| Formula | Symmetry | Method | Result |
|---|---|---|---|
| cubic CsKWBr₆ | F-43m | LDA+U | unit cell volume 1036 Å³; number of formula units Z 4 |
| rhombohedral La₄ON₂ | R-3m | r2SCAN+rVV10 | unit cell volume (hexagonal axes) 444.6 Å³; number of formula units Z 3; volume per atom 21.17 Å³ |
| monoclinic La₂SbSe | C2/m | DFT (PBEsol) | unit cell volume (8 atoms) 244.8 Å³ |
| rhombohedral Mo₂InC | R3m | r2SCAN meta-GGA | unit cell volume (hexagonal axes) 175.0 Å³; number of formula units Z 3 |
| ScGaN2 | P3m1 | DFT (PBE) | unit cell volume (4 atoms) 52.91 Å³; volume per atom 13.23 Å³ |
| tetragonal BaLa₉Al₂N₈ | P4mm | DFT (PBEsol) | unit cell volume (20 atoms) 399.0 Å³ |
| YRhBC | P4/nmm | r2SCAN+SOC | unit cell volume 105.8 Å³; number of formula units Z 2 |
| orthorhombic CoRu₃ | Pmmn | r2SCAN meta-GGA | unit cell volume (Z = 2) 102.4 Å³ |
| CsSnI₂Br perovskite | P4/mmm | PET-OMat-S (machine-learned potential) | unit cell volume (5 atoms) 234.7 Å³; volume per atom 46.93 Å³ |
| hexagonal BaCdGa | P6₃/mmc | r2SCAN+SOC | unit cell volume (6 atoms) 184.1 Å³ |
| monoclinic Be₂Ge₂P₃As | C2 | r2SCAN meta-GGA | unit cell volume 288.3 Å³; number of atoms in the cell 16 |
| rock-salt ScP | Fm-3m | optB88-vdW | unit cell volume 149.7 Å³; number of formula units Z 4; volume per atom 18.71 Å³ |